MgCO$_{3}$(10-14) with a BaHI(001) overlayer by r2SCAN+rVV10 with HSE06 band edges => valence-band offset (BaHI minus MgCO$_{3}$) 2.39 eV, conduction-band offset (BaHI minus MgCO$_{3}$) -1.27 eV
Al1 Hf1 Te2 [P-3m1, No. 164] by DFT (r2SCAN) => magnetic moment 0.00 Bohr magnetons per atom
Ca1 Cu1 Mg6 O8 [P4/mmm, No. 123] by r2SCAN+U => modulus of the copper nuclear quadrupole coupling e²Qq/h 99.7 MHz, frequency of the uppermost Cu NQR line 49.9 MHz
Cr1 F8 Na1 Sr2 [P2$_{1}$/c, No. 14] by r2SCAN+U => second-order elastic constant C$_{44}$ 23.7 GPa, second-order elastic constant C$_{55}$ 23.6 GPa, second-order elastic constant C$_{66}$ 39.8 GPa, second-order elastic constant C$_{15}$ 14.3 GPa, second-order elastic constant C$_{25}$ 5.7 GPa, second-order elastic constant C$_{35}$ -4.8 GPa
GaPO4 [C2221] by G₀W₀@r2SCAN (with r2SCAN's spin-orbit coupling added) => calculated G0W0+SOC direct band gap 8.38 eV, calculated direct QP gap minus fundamental QP gap (G_0W_0, SOC included) 0.00 eV
Al3 Ga5 S14 Sr2 [P1, No. 1] by SevenNet-l3i5 (machine-learned potential) => E$_{form}$ -1.06 eV per atom
Ge3 O8 Sr2 [C2/m, No. 12], C$_{\mathrm{O}}$ center, site 4i at 0.09 0 0.4, in the growth that favours it most by r2SCAN with HSE06 band edges => formation energy (charge +4, Fermi level at VBM) -5.59 eV, formation energy (charge +3, Fermi level at VBM) -2.63 eV, formation energy (charge +2, Fermi level at VBM) -0.29 eV, formation energy (charge +1, Fermi level at VBM) 2.41 eV, formation energy (charge -1, Fermi level at VBM) 7.85 eV, formation energy (charge -2, Fermi level at VBM) 11.75 eV
chalcopyrite-type ZnGeP$_{2}$ by Boltzmann equation in the hybrid HSE06 => off-diagonal fraction κ$_{OD}$/κ$_{L}$ at room temperature from phonon Boltzmann transport at the HSE06 level 0.45 %, κ$_{L}$,max/κ$_{L}$,min at room temperature (HSE06, BTE) 1.04, min. principal κ$_{L}$ (300 K, BTE, HSE06) 40.29 W/m-K, HSE06-BTE average phonon linewidth normalized by frequency at room temperature 0.73 %, directionally averaged HSE06 κ$_{L}$ at room temperature 40.89 W/m-K [experimental value: thermal conductivity = 0.35 W/(cm K) (chalcopyrite, single crystal)]